Crystal & Symmetry & Theory & C$_{11}$ [GPa] & C$_{12}$ [GPa] & C$_{13}$ [GPa] & C$_{22}$ [GPa] & C$_{23}$ [GPa] & C$_{33}$ [GPa] \\
\hline
TiMn$_4$Ga & C2/m & DFT-r2SCAN & 180 & 60.8 & 27.5 & 113 & 67.8 & 190 \\